| compound | space group | method | optical reflectivity R at 450 nm [%] | optical reflectivity R at 550 nm [%] | optical reflectivity R at 633 nm [%] | optical reflectivity R at 650 nm [%] |
|---|---|---|---|---|---|---|
| Co₃Ir | Pmm2 | r²SCAN | 68 | 66 | 67 | 68 |
| Mg₂Au₅Ge | Cmmm | r²SCAN | 72 | 75 | 79 | 79 |
| Nb₆PtGe | Pm-3 | r²SCAN | 62 | 65 | 67 | 67 |
| NbO₂ (niobium dioxide) | P-1 | r²SCAN | 17 | 26 | 26 | 25 |
| Mg4RhZn3 | P4/mmm | r²SCAN | 71 | 72 | 80 | 81 |
| Ba₃Ag₃In | Cmcm | r²SCAN | 52 | 64 | 65 | 65 |
| Ta2Nb5Al | I4/mmm | r²SCAN | 49 | 61 | 69 | 70 |
| Hf₄PtAg | P4/mmm | r²SCAN | 48 | 57 | 50 | 49 |
| La₂PdPtSn₄ | Amm2 | r²SCAN | 48 | 47 | 50 | 50 |
| YMgPt₂Ge₂ | P-3m1 | r²SCAN | 36 | 41 | 52 | 55 |
| LaRuAl₅ | P4/mmm | r²SCAN | 50 | 47 | 48 | 49 |
| Sc₂RuGeSi | C2/m | r²SCAN | 47 | 45 | 48 | 48 |
| Sc₄Ni₂Cu | R-3m | r²SCAN | 42 | 38 | 45 | 45 |
| Sr4AgIn12 | Im-3m | r²SCAN | 72 | 74 | 77 | 77 |
| Ni₄Cu₃Zn₂ | C2/m | r²SCAN | 55 | 57 | 60 | 60 |
| Ca5Ag2Zn | I4/mcm | r²SCAN | 69 | 75 | 76 | 76 |
| TaPd₄Cu₃ | I4/mmm | r²SCAN | 65 | 62 | 61 | 61 |
| Ta3Nb4Rh | P4/mmm | r²SCAN | 50 | 63 | 67 | 68 |
| CaCu5-type YFe5 | P6/mmm | r²SCAN | 51 | 53 | 56 | 57 |
| SrRhPd₂B | P4/mmm | r²SCAN | 51 | 58 | 59 | 59 |
| CoGa₂Al₆ | P-62m | r²SCAN | 71 | 67 | 69 | 70 |
| Ca₂Ag₂Ga | C2/m | r²SCAN | 62 | 66 | 65 | 65 |
| HoAuIn | P-62m | r²SCAN | 47 | 60 | 55 | 57 |
| Ba₂FePtO₆ | Fm-3m | r²SCAN+U | 21 | 24 | 24 | 23 |
| Ni4Zn3Ga | Pmma | r²SCAN | 44 | 54 | 60 | 61 |
| Sc₂CrInC | P4/mmm | r²SCAN | 45 | 44 | 43 | 43 |
| YbNiIn₄ | Cmcm | r²SCAN | 62 | 64 | 65 | 65 |
| Ag₄Au₂Ga | Cmmm | r²SCAN | 70 | 69 | 72 | 74 |
| La₃Pt₃Al₈ | C2/m | r²SCAN | 55 | 55 | 57 | 57 |
| Ba₃Pd₄P₄ | Pmmm | r²SCAN | 35 | 33 | 32 | 33 |
| Ba₃Ta₂O₇ | I4/mmm | r²SCAN | 3 | 3 | 56 | 67 |
| SrAuGe | P-6m2 | r²SCAN | 53 | 50 | 51 | 51 |